ReBe4Ge [F-43m]; DFT (PBEsol); net magnetic moment: 0.00 μB per formula unit
D03-ordered CoFe₃; DFT (PBE); net magnetic moment: 9.29 μB per formula unit
2H-WS2 [P63/mmc]; r²SCAN+D4; net magnetic moment: 0.00 μB per formula unit
Cs2H [P-3m1]; r²SCAN+rVV10; net magnetic moment: 0.00 μB per formula unit
monoclinic Al₃GaN₄ [#6]; HSE06 hybrid DFT; net magnetic moment: 0.00 μB per formula unit
tetragonal Ce₂Zn [#139]; r2SCAN meta-GGA; net magnetic moment: 2.90 μB per formula unit
Na2Li3(N3)5 [P-1]; r2SCAN meta-GGA; net magnetic moment: 0.00 μB per formula unit
tetragonal MoO₇Sr₃Zr [#107]; DFT (PBE) (remark: doubtful; another spin order may be lower); net magnetic moment: 1.36 μB per formula unit
tetragonal BaCdCu₅P₂ [#123]; r2SCAN meta-GGA; net magnetic moment: 0.00 μB per formula unit
Na6Li2Ni5O10 [Cm]; r2SCAN meta-GGA (remark: another spin order may be lower); net magnetic moment: 2.00 μB per formula unit
Zr5Mo2Si2C6 [P63/mmc]; r2SCAN meta-GGA; net magnetic moment: 0.00 μB per formula unit
monoclinic Ni₄Pt₅ [#12]; r2SCAN meta-GGA; net magnetic moment: 5.63 μB per formula unit
trigonal MgTe₅Zn₄ [#156]; r2SCAN meta-GGA; net magnetic moment: 0.00 μB per formula unit
YTiCu2 [P4/mmm]; vdW-DF-cx (remark: another spin order may be lower); net magnetic moment: 0.67 μB per formula unit
orthorhombic AcBrTe [#59]; r2SCAN meta-GGA; net magnetic moment: 0.00 μB per formula unit
orthorhombic CoNi₃ [#65]; r2SCAN meta-GGA; net magnetic moment: 4.02 μB per formula unit
trigonal B₃HgMgZr [#164]; r2SCAN meta-GGA; net magnetic moment: 0.00 μB per formula unit
KIn(CN2)2 [C2/c]; r2SCAN meta-GGA; net magnetic moment: 0.00 μB per formula unit
triclinic BCdCu₁₁Hg₆Sn₅Te₂₄ [#1]; HSEsol; net magnetic moment: 0.00 μB per formula unit
tetragonal FeNbPt₂ [#123]; HSE06 hybrid DFT (remark: other calculations of this phase find no net moment); net magnetic moment: 2.01 μB per formula unit
cubic HfNi₅ [#216]; DFT-LDA; net magnetic moment: 0.00 μB per formula unit
GeS2 [I41/a]; HSE06 hybrid DFT; net magnetic moment: 0.00 μB per formula unit
CdMn4S5 [R-3m]; DFT (PBEsol) (remark: another spin order may be lower); net magnetic moment: 16.91 μB per formula unit
BaRu2O5 [Cmmm]; r2SCAN meta-GGA; net magnetic moment: 0.00 μB per formula unit
Er2NiSn6 [Cmmm]; r2SCAN meta-GGA (remark: 4f moments left out); net magnetic moment: 0.00 μB per formula unit
tetragonal C₂NiU [#129]; r2SCAN meta-GGA; net magnetic moment: 1.81 μB per formula unit
tetragonal CsF₄Ti [#127]; r2SCAN meta-GGA; net magnetic moment: 0.00 μB per formula unit
tetragonal AuCo₄Sn₅ [#123]; BEEF-vdW (remark: another spin order may be lower); net magnetic moment: 2.35 μB per formula unit
orthorhombic Cs₂HgI₄ (cesium tetraiodomercurate) [#62]; r²SCAN+rVV10; net magnetic moment: 0.00 μB per formula unit
tetragonal Ir₁₃Pt₂Sc₅ [#123]; r2SCAN meta-GGA; net magnetic moment: 0.00 μB per formula unit
monoclinic CuGaSTe [#9]; r2SCAN meta-GGA; net magnetic moment: 0.00 μB per formula unit
tetragonal Cd₁₅Ge₈P₃₂PdSi₈ [#81]; r²SCANh; net magnetic moment: 0.00 μB per formula unit